Calculated properties

glassy germanium-arsenic-tellurium (24 at.% Ge, 25 at.% As and 51 at.% Te); r2SCAN+rVV10 (remark: a learned potential made the glass; this method failed its lab check; its conductivities tend to be low); κAF at 100 K 0.128 W/(m·K); κAF at 150 K 0.133 W/(m·K); κAF at 200 K 0.135 W/(m·K); κAF at 250 K 0.137 W/(m·K); κAF at 400 K 0.138 W/(m·K); κAF at 500 K 0.138 W/(m·K)
HfZrFeCo (F-43m, no. 216); r2SCAN meta-GGA; mean Hf Bader volume 14.5 Å³; mean Zr Bader volume 13.9 Å³; mean Fe Bader volume 18.0 Å³; mean Co Bader volume 17.7 Å³
chalcopyrite magnesium silicon arsenide, substitutional aluminum on the magnesium site (Al_{Mg}), at the chemical potential limit most favorable to the defect; r2SCAN with HSE06 band edges (remark: further charges may be stable); formation energy at the VBM for charge state +1 -0.41 eV; formation energy at the VBM for charge state 0 1.36 eV
Ag2GeS3 (Cc, no. 9); r2SCAN meta-GGA; occupied S 3p band center relative to the valence band maximum -3.29 eV